{"compound": "NiSr2TeO6", "space_group": "#14", "method": "r2SCAN+U", "magnitude of CQ(Ni) [MHz]": 0.781, "maximum nickel nuclear quadrupole resonance (NQR) frequency [MHz]": 0.434, "principal EFG component Vzz at the Te site [×10²¹ V/m²]": 0.46, "quadrupole asymmetry parameter for tellurium": 0.16}
{"compound": "CuNiLa", "space_group": "#187", "method": "r2SCAN", "occupation n_5d per La atom": 2.3, "barycentre of the filled part of the La 5d band referenced to the Fermi energy [eV]": -2.42, "occupation n_4f per La atom": 0.2, "barycentre of the filled part of the La 4f band referenced to the Fermi energy [eV]": -1.86, "occupation n_3d per Ni atom": 8.9, "barycentre of the filled part of the Ni 3d band referenced to the Fermi energy [eV]": -1.58}